Simulation summary

r²SCAN gives TiGe₃N₅ in R3̄m, no. 166 a magnetic moment of 0.00 μB per formula unit.
HSE06+D3 predicts that Ni(NH3)2Cl2 in Cm has a magnetic moment of 0.00 μB per formula unit.
r²SCAN predicts that ZnCo₂Ta in Fm3̄m, no. 225 has a magnetic moment of 0.00 μB per formula unit.
r²SCAN+rVV10 gives ThTl₂Cl₆ in P3̄m1, no. 164 a magnetic moment of 0.00 μB per formula unit.